r2SCAN gives Sc2HfPt3Ge3 (Amm2) a plasma frequency ωp of 2.91 eV, an rms Fermi velocity ⟨v_F²⟩^(1/2) of 2.95 ×10⁵ m/s, a figure of merit ρ0λ of 19.0 ×10⁻¹⁶ Ω m², a lowest plasma frequency ωp of 2.05 eV, a highest plasma frequency ωp in any direction of 3.42 eV and a ρλ product along the best axis of 15.2 ×10⁻¹⁶ Ω m².